Calculated properties

Task: estimate the r2SCAN result for RbAlAsH (space group P63mc, No. 186).
Answer: VRH shear modulus G 24.72 GPa, Hill Young's modulus E_H 60.82 GPa, C11 82.15 GPa, C12 30.18 GPa and C13 17.01 GPa

Task: estimate the PET-MAD-S 1.6 (machine-learned potential) result for Zr2SiGe (space group P21/c) (2 + 2 superlattice).
Answer: VRH shear modulus G 73.03 GPa, Hill Young's modulus E_H 182.6 GPa, Poisson's ratio (Voigt–Reuss–Hill average) 0.250, longitudinal sound speed in the polycrystalline material 5.836 km s⁻¹, transverse wave speed c_T in a polycrystalline solid 3.369 km s⁻¹ and elastic Debye temperature θ_D 422.8 K